[HSE06 hybrid DFT] rhombohedral Zn2Sc2O5 in R3m: total spin moment per formula unit = 0.00 μB
[DFT (PBEsol)] trigonal Mn3PtNi2Sb3 in P3m1: magnetic moment per formula unit = 12.00 μB
[revTPSS] γ-tungsten oxide (W18O49): net magnetisation = 0.00 μB per formula unit
[r2SCAN meta-GGA] tetragonal Ti8Nb in I4/mmm: magnetic moment = 0.00 μB per formula unit
[r2SCAN meta-GGA] monoclinic Hg2MnNiF10 in P21/c (remark: another spin order may be lower): magnetic moment = 5.00 μB/formula unit
[r2SCAN+U] Ni3Se4O10Cl2 in C2/m: total magnetic moment per formula unit = 2.00 μB
[r2SCAN+rVV10] orthorhombic cesium perrhenate (CsReO4) in Pnma: net magnetisation = 0.00 μB per formula unit
[r2SCAN meta-GGA] hexagonal Y4AlN3 in P63/mmc: total spin moment = 0.00 μB per formula unit
[r2SCAN+rVV10] tetragonal Tl2InGaTe4 in I-42m: total magnetic moment = 0.00 μB/formula unit
[DFT (PBE)] monoclinic silver orthovanadate: magnetic moment = 0.00 μB per formula unit
[r2SCAN+U] Pb2MnF6 in C2/m: magnetic moment per formula unit = 0.00 μB
[DFT (PBEsol)] rhombohedral CaCr4O8 in R-3m: magnetic moment = 10.00 μB/formula unit
[r2SCAN meta-GGA] tetragonal Mn2C in I4/mcm (remark: another spin order may be lower): total spin moment = 5.05 μB/formula unit
[r2SCAN meta-GGA] hexagonal LiAg3 in P63/mmc: total magnetic moment = 0.00 μB per formula unit
[r2SCAN+rVV10] monoclinic Cs2S4O13 in C2/c: magnetic moment per formula unit = 0.00 μB
[r2SCAN+U] monoclinic Cr8PaTiSn7As7O48 in C2 (remark: the magnetic order is undecided): net magnetic moment = 0.00 μB per formula unit
[DFT (PBEsol)] monoclinic Ba4FeNiO8 in Pc (remark: another spin order may be lower): net magnetic moment = 6.00 μB per formula unit
[HSE06 hybrid DFT] cubic PbSn5N8 in F-43m: total magnetic moment per formula unit = 0.00 μ_B
[AM05] trigonal Fe3Co5Pd2 in P3m1 (remark: another spin order may be lower): total magnetic moment per formula unit = 16.87 μB
[r2SCAN meta-GGA] Sc4AsSe4 in I4/m: net moment = 0.00 μB/formula unit
[DFT (PBEsol)] tetragonal Ta3Fe2Cu in P4/mmm (remark: another spin order may be lower): magnetic moment = 1.77 μB/formula unit
[r2SCAN meta-GGA] ScAgSn2 in P4/mmm: total magnetic moment = 0.00 μB per formula unit
[r2SCAN meta-GGA] tetragonal Gd5Ga3 in I4/mcm: net magnetisation = 0.00 μB per formula unit
[r2SCAN meta-GGA] Li6Cu4MgZn4Si5S20 in I-4: total magnetic moment per formula unit = 0.00 μB
[r2SCAN meta-GGA] orthorhombic Ag2MnGeS4 in Pna21: total magnetic moment = 0.00 μB/formula unit
[B3LYP] rhombohedral Cu8Al7RhO16 in R-3m: net moment = 0.00 μB/formula unit
[r2SCAN meta-GGA] cubic CaPdF6 in Fm-3m: net magnetisation = 0.00 μB per formula unit
[r2SCAN meta-GGA] FeCo2Sn3 in Cmmm: total magnetic moment per formula unit = 0.00 μ_B
[r2SCAN meta-GGA] orthorhombic Ba2Ti3SnO9 in Pmm2: magnetic moment = 0.00 μB per formula unit
[r2SCAN meta-GGA] rhombohedral Ba4Sc2Si2O11 in R-3m: total magnetic moment per formula unit = 0.00 μB
[r2SCAN+rVV10] RbBeAs in P63/mmc: net magnetic moment = 0.00 μB per formula unit
[r2SCAN meta-GGA] tetragonal Yb2GaPO6 in I4/m: magnetic moment = 0.27 μB per formula unit